Calculated properties

| compound | symmetry | method | remark | result |
|---|---|---|---|---|
| face-centered cubic platinum | - | DFT-r2SCAN | - | volume of the unit cell 61.32 Å³; number of atoms in the cell 4; volume per atom 15.33 Å³ |
| Ga1 La2 Lu1 O6 | P2_1/c | DFT-PBE | - | volume of the unit cell 271.6 Å³; number of atoms in the cell 20 |
| Cu2 Mg1 Se1 Si1 Te3 | Cm | DFT-r2SCAN | - | volume of the unit cell (Z = 2) 419.7 Å³; volume per atom 26.23 Å³ |
| Au1 Hf1 In1 | F-43m | DFT-PBEsol | - | volume of the unit cell 259.9 Å³; number of atoms in the cell 12 |
| C4 Sc1 Ta1 W2 | Pnma | DFT-r2SCAN | - | volume of the unit cell 348.2 Å³; number of formula units Z 4 |
| NiPS3 | C2/m | r²SCAN+rVV10 | - | volume of the unit cell (20 atoms) 370.2 Å³ |
| PdPtGe | F-43m | DFT (LDA) | - | volume of the unit cell 190.2 Å³; number of atoms in the cell 12; volume per atom 15.85 Å³ |
| I6 Ti1 V1 | P-31m | rVV10 | not the ground state | volume of the unit cell (8 atoms) 283.4 Å³ |